First-principles data

- orthorhombic GaPtNb$_{14}$ (Cmmm): DFT-r2SCAN unit-cell volume 563.5 Å³, number of atoms in the cell 32